{"formula": "Sr2CrOsO6", "sg": "P4/mcc", "xc": "r²SCANh", "net magnetic moment [μB/formula unit]": 0.00}